DFT results

Task: estimate the DFT-r2SCAN result for Ti3VO8 (Immm, orthorhombic) (+1.5% (100) biaxial strain, out-of-plane dimension fixed).
Answer: mean distance to the closest neighbouring atom 1.951 angstrom, shortest bond length from O to its first coordination sphere 1.940 angstrom and maximum first-shell O–neighbour separation r_max 2.002 angstrom

Q: What does DFT-HSE06 give for TlRbSn2O3 (R-3m) (on the lattice of CsRbSn2O3)?
A: The mean distance to the closest neighbouring atom is 2.368 angstrom and the mean distance between the thallium site and the 6 closest atoms is 3.244 angstrom.

Q: What does DFT-HSE06 give for HP-clinoenstatite MgSiO3 (-2.25% (001) biaxial strain, out-of-plane dimension fixed)?
A: The mean distance to the closest neighbouring atom is 1.686 angstrom, the shortest bond length from O to its first coordination sphere is 1.577 angstrom and the maximum first-shell O–neighbour separation r_max is 1.672 angstrom.

Q: What does DFT-r2SCAN give for CsCl-type IrAl (under uniaxial strain of -2.25% in the [001] direction, other dimensions fixed)?
A: The mean distance to the closest neighbouring atom is 2.573 angstrom, the shortest bond length from Ir to its first coordination sphere is 2.573 angstrom and the maximum first-shell Ir–neighbour separation r_max is 2.573 angstrom.

Q: What does DFT-r2SCAN give for the (0001) surface of Hf6In2N (P-3m1) (20.4 Å film)?
A: The mean distance to the closest neighbouring atom is 2.428 angstrom, the film thickness t from the outermost nuclear positions is 18.21 angstrom and the minimum nearest-neighbour distance is 2.203 angstrom.

Q: What does DFT-PBEsol give for CrV2CN2 (I4/mmm, tetragonal) (lattice parameters set to CrNb2CN2 values)?
A: The mean distance to the closest neighbouring atom is 1.997 angstrom and the mean distance between the vanadium site and the 6 closest atoms is 2.191 angstrom.

Task: estimate the DFT-r2SCAN result for the (101) surface plane of MnRh5In4 (P4/mmm, tetragonal) (t_film = 12.4 Å).
Answer: mean distance to the closest neighbouring atom 2.673 angstrom, film thickness t from the outermost nuclear positions 11.79 angstrom and minimum nearest-neighbour distance 2.512 angstrom

Task: estimate the DFT-PBEsol result for a (10-11)-oriented film of Cr2Pd2C (~7 Å thick, indexed on the ordered crystal's axes, outermost Cr replaced by Fe).
Answer: mean distance to the closest neighbouring atom 2.186 angstrom, height difference Δz between the highest and lowest atoms 6.016 angstrom and shortest interatomic distance between a substituted site and the remainder of the film 1.892 angstrom

Task: estimate the DFT-r2SCAN result for the (110) surface plane of TaRhCuGa (F-43m, cubic) (t_film = 8.6 Å).
Answer: mean distance to the closest neighbouring atom 2.555 angstrom, film thickness t from the outermost nuclear positions 7.360 angstrom and minimum nearest-neighbour distance 2.489 angstrom

Q: What does DFT-r2SCAN give for KBrF6 (R-3, rhombohedral) (lattice parameters set to KClF6 values)?
A: The mean distance to the closest neighbouring atom is 1.998 angstrom and the mean distance between the bromine site and the 6 closest atoms is 1.878 angstrom.

Task: estimate the HSE06+D3 result for HfS2 (R-3m, rhombohedral) (under uniaxial strain of +1% in the [0001] direction, other dimensions fixed).
Answer: mean distance to the closest neighbouring atom 2.533 angstrom, shortest bond length from S to its first coordination sphere 2.533 angstrom and maximum first-shell S–neighbour separation r_max 2.533 angstrom

Task: estimate the DFT-r2SCAN result for Cu3Rh2Pt (P3m1, trigonal) (lattice parameters set to Ru3Rh2Pt values).
Answer: mean distance to the closest neighbouring atom 2.655 angstrom and mean distance between the copper site and the 12 closest atoms 2.677 angstrom

Q: What does DFT-r2SCAN give for Tl2RuCl2Br4 (C2/m, monoclinic) (-2.25% (010) biaxial strain, out-of-plane dimension fixed)?
A: The mean distance to the closest neighbouring atom is 2.608 angstrom, the shortest bond length from Ru to its first coordination sphere is 2.290 angstrom and the maximum first-shell Ru–neighbour separation r_max is 2.502 angstrom.

Task: estimate the r²SCAN+rVV10 result for Pb3Si5C6Ge2 (P3m1, trigonal) (lattice parameters set to Sn3Si5C6Ge2 values).
Answer: mean distance to the closest neighbouring atom 2.020 angstrom and mean first-shell distance ⟨R⟩ for the Pb site 2.180 angstrom

Q: What does DFT-r2SCAN give for BSi2As (I-42d, tetragonal) (lattice parameters set to BSi2P values)?
A: The mean distance to the closest neighbouring atom is 2.069 angstrom and the mean distance between the arsenic site and the 4 closest atoms is 2.340 angstrom.

Task: estimate the DFT-HSE06 result for a two-dimensional crystal of PbFCl.
Answer: mean distance to the closest neighbouring atom 2.705 angstrom, height difference Δz between the highest and lowest atoms 5.389 angstrom, lattice parameter along the a axis 4.010 angstrom and mean distance between the chlorine site and the 8 closest atoms 3.211 angstrom

Q: What does DFT-r2SCAN give for Ca3AlO4F (I4/mcm) (on the lattice of Sr3AlO4F)?
A: The mean distance to the closest neighbouring atom is 2.114 angstrom and the mean first-shell distance ⟨R⟩ for the Ca site is 2.670 angstrom.

Q: What does DFT-r2SCAN give for the (100) surface plane of Zr4CoPt (I422, tetragonal) (t_film = 13.0 Å)?
A: The mean distance to the closest neighbouring atom is 2.652 angstrom, the film thickness t from the outermost nuclear positions is 11.59 angstrom and the minimum nearest-neighbour distance is 2.460 angstrom.

Task: estimate the r²SCAN+D3(BJ) result for 4H-SnS2 (P63mc) (+2% biaxial strain in the (0001) plane, other dimensions held).
Answer: mean distance to the closest neighbouring atom 2.590 angstrom, shortest bond length from S to its first coordination sphere 2.590 angstrom and maximum first-shell S–neighbour separation r_max 2.591 angstrom